Computed values

- Hf2Pb3O10 (P2_1/c, monoclinic): r2SCAN meta-GGA volume of the conventional unit cell 755.4 Å³, number of formula units Z 4
- IrMoSi (Pnma, orthorhombic): PET-OMat-S (machine-learned potential) unit cell volume (12 atoms) 172.0 Å³, volume per atom 14.34 Å³
- Cd3SSeTe (Imm2, orthorhombic): PET-OMat-S (machine-learned potential) unit cell volume 367.2 Å³, number of formula units Z 2
- SiGe (P6_3/mmc, hexagonal): GFN1-xTB (tight binding) volume of the unit cell 74.30 Å³, number of formula units Z 2, volume per atom 18.57 Å³
- MnLi5N4 (Pmmn, orthorhombic): DFT (PBE) cell volume (20 atoms) 200.2 Å³, volume per atom 10.01 Å³
- LiSbS (P4/nmm, tetragonal): HSE06+D3 volume of the unit cell 127.7 Å³, number of formula units Z 2, volume per atom 21.28 Å³
- CdBa8Te3O18 (P2_1/c, monoclinic): r2SCAN meta-GGA volume of the unit cell (60 atoms) 952.2 Å³, volume per atom 15.87 Å³
- Pd3V (P4/mmm, tetragonal): r2SCAN+SOC unit cell volume 57.55 Å³, number of atoms in the cell 4
- SnCeO4 (P4/mmm, tetragonal): SevenNet-l3i5 (machine-learned potential) unit cell volume 75.89 Å³, number of formula units Z 1, volume per atom 12.65 Å³
- Zn2Pb3S2Te3 (Cm, monoclinic): r2SCAN meta-GGA unit cell volume 627.4 Å³, number of atoms in the cell 20, volume per atom 31.37 Å³
- TaW7 (C2/m, monoclinic): DFT (PBEsol) unit cell volume (16 atoms) 254.0 Å³
- Sn2CdMgSi4O12 (C2, monoclinic): r2SCAN meta-GGA unit cell volume 492.9 Å³, number of formula units Z 2, volume per atom 12.32 Å³
- A15 HgTi3: RPBE conventional cell volume 145.1 Å³, number of atoms in the cell 8, volume per atom 18.14 Å³
- In3HfN4 (Pm-3m, cubic): DFT (PBEsol) volume of the conventional unit cell 101.3 Å³, number of atoms in the cell 8
- In2TiO5 (indium titanate) (Imm2, orthorhombic): DFT (PBE) unit-cell volume 223.4 Å³, number of atoms in the cell 16, volume per atom 13.96 Å³
- Sc2Cu2Sr3O5S2 (I4/mmm, tetragonal): vdW-DF2 unit cell volume 464.8 Å³, number of atoms in the cell 28
- 2H-copper(I) aluminate: rigid-ion Morse (force field) unit cell volume 78.72 Å³, number of atoms in the cell 8
- HfSi2O6 (C222, orthorhombic): DFT (PBEsol) volume of the unit cell 305.2 Å³, number of atoms in the cell 18, volume per atom 16.95 Å³
- AgInS2 (silver indium disulfide) (R-3m, rhombohedral): r2SCAN meta-GGA cell volume V (hexagonal axes) 239.3 Å³, number of atoms in the cell 12, volume per atom 19.94 Å³
- 2H-carborundum: r2SCAN+D4 cell volume V 41.01 Å³, number of atoms in the cell 4
- O3-type VNaS2: MACE-MPA-0 (machine-learned potential) (remark: not the ground state) cell volume V (hexagonal axes, Z = 3) 216.1 Å³
- Fe2PdNi2 (P4/mbm): EAM (force field) cell volume 122.7 Å³, number of formula units Z 2
- AlAu3Ni4 (Fmmm, orthorhombic): r2SCAN meta-GGA volume of the conventional unit cell (Z = 4) 428.4 Å³
- ZrTiCu2 (Amm2): EAM (force field) (remark: doubtful: it relaxed to a cell whose proportions differ from the given one's by over 8%) unit-cell volume 123.3 Å³, number of formula units Z 2